AlAu$_{14}$Mn in P4/mmm was studied in r2SCAN, where its volume of the unit cell (Z = 1) equals 275.5 Å³.